First-principles data

Q: What does r2SCAN meta-GGA give for a Dy contact to Ga2AsP(001)?
A: The γ_int is -3.53 J m-2.

Task: estimate the r2SCAN meta-GGA result for an Y3Si5 contact to BeTe(110).
Answer: γ_int -0.24 J m-2

Q: What does r2SCAN meta-GGA give for a MoIr3 contact to Ga2AsP(001)?
A: The γ_int is 1.47 J m-2.

Task: estimate the r2SCAN meta-GGA result for a CaBi2 contact to AlGaAs2(001).
Answer: γ_int -0.32 J m-2

Q: What does r2SCAN meta-GGA give for a LaPd5 contact to O-terminated diamond(001)?
A: The γ_int is -2.14 J m-2.

Task: estimate the r2SCAN meta-GGA result for a Na contact to O-terminated diamond(110).
Answer: γ_int 0.05 J m-2

Task: estimate the r2SCAN meta-GGA result for a CuGa2 contact to β-Ga2O3(001).
Answer: γ_int 0.95 J m-2

Task: estimate the r2SCAN meta-GGA result for a Ni3Si contact to Si(111), with Zn segregated at the interface.
Answer: γ_int 0.52 J m-2

Q: What does r2SCAN meta-GGA give for a Pd2B contact to 6H-SiC(0001)?
A: The γ_int is 1.27 J m-2.

Task: estimate the r2SCAN meta-GGA result for a TiOs contact to Si(111).
Answer: γ_int 1.12 J m-2

Task: estimate the r2SCAN meta-GGA result for a TiSi2 contact to AlSb(001).
Answer: γ_int 1.32 J m-2

Q: What does r2SCAN meta-GGA give for TiCr2 on GaN(000-1)?
A: The γ_int is 0.19 J m-2.

Task: estimate the r2SCAN meta-GGA result for a Rh contact to AlGaAs2(110).
Answer: γ_int -0.10 J m-2

Task: estimate the r2SCAN meta-GGA result for an Er3Si5 contact to GaP(110).
Answer: γ_int -0.17 J m-2

Task: estimate the r2SCAN meta-GGA result for a ZrIr2 contact to 6H-SiC(000-1).
Answer: γ_int 1.40 J m-2

Q: What does r2SCAN meta-GGA give for Ru2Si on CdSe(10-10)?
A: The γ_int is 1.36 J m-2.

Q: What does r2SCAN meta-GGA give for a Zr3Si2 contact to Si(111), with Al segregated at the interface?
A: The γ_int is 0.77 J m-2.

Task: estimate the r2SCAN meta-GGA result for La5Si3 on GaAs(001).
Answer: γ_int -1.64 J m-2

Task: estimate the r2SCAN meta-GGA result for Ta2Ni on β-Ga2O3(010).
Answer: γ_int 0.76 J m-2